PbCaTe₂(0001) [R3̄m, rhombohedral] by r²SCAN+rVV10 → surface energy 0.5 J/m^2
CuCeKTe₄ [P4/nmm, tetragonal] by r²SCAN+rVV10 → magnetic polarization J 0.052 T, electron spin polarisation at ε_F 10 %
α-CaSiO₃ [C2/c, monoclinic], Li_Ca, on the 4e position, fractional coordinates 0, 0.66, 0.25 by r²SCAN with HSE06 band edges (remark: further charges may be stable) → zero-phonon line for electron capture in charge state 0 4.76 eV, relaxation energy for electron capture in charge state 0 1.68 eV, average phonon energy for electron capture in charge state 0 73 meV, classical barrier for electron capture by multiphonon emission at a center of charge 0 1.40 eV, emission maximum assuming radiative electron capture by a center of charge 0 3.08 eV, luminescence band width at room temperature for capture of an electron by the defect with charge 0 0.87 eV
MgLiSbO₄ [Imma, orthorhombic] by DFT-r2SCAN → electron mass parallel to the b-axis 0.36 m₀, c-axis electron effective mass 0.43 m₀, a-axis electron effective mass 0.49 m₀
Pd₆YNaO₈ [Pm3̄, cubic] by DFT-r2SCAN → free-carrier plasma frequency 1.04 eV, root-mean-square Fermi velocity 1.81 ×10⁵ m/s, figure of merit ρ_0λ 91.3 ×10⁻¹⁶ Ω m²
NiRhF6 [R-3], +1.2% biaxial strain in the (0001) plane by DFT (LDA) → DOS near E_F (about ±0.2 eV) 0.850 states/eV per atom, spin polarization near the Fermi level -41.20 %, largest single-site spin moment (m_max) 1.643 μB
Sr₄SbPBr₂ [P2/m, monoclinic] by r²SCAN+rVV10 → hole effective mass along the b axis 0.34 m₀, hole mass along an axis tilted 9° from [101] 4.3 m₀, hole mass along an axis tilted 7° from [101̄] 19 m₀
InGaAsP [I212121], (110) surface by r²SCAN+rVV10 → surface energy 0.8 J/m^2
Bi₃Rh [Pnma, orthorhombic] by Eliashberg theory (on r²SCAN's linear response, with PBEsol's spin-orbit correction) → Sommerfeld coefficient γ (r2SCAN, SOC-corrected where applicable) 9.27 mJ/(mol K²), T_c (anisotropic Eliashberg, r2SCAN, any SOC correction included) 2.6 K, λ_e-ph 0.76, isotropic Eliashberg T_c 2.4 K, relative spread of the superconducting gap over the Fermi surface (r2SCAN, with any SOC correction) 27 %, clean-limit λ_L (r2SCAN, SOC-corrected where applicable) 99 nm; vs measured: superconducting temperature = 3.2 K (NiB3 type, orthorhombic)
AlRuLa [Pnma, orthorhombic] by DFT-r2SCAN → ρλ along the worst axis 28.8 ×10⁻¹⁶ Ω m²
UNa₂O₄ [Pbam, orthorhombic] by DFT-r2SCAN → ion-clamped dielectric constant 3.58, lowest optical phonon frequency at Γ 58 cm-1, highest zone-centre vibrational frequency including the LO shift 795 cm-1
Pt₂Nd(1 1 1) [Fd3̄m, cubic], outermost layer half a layer of Nd, subsurface Pt by DFT-r2SCAN → work function φ 3.7 eV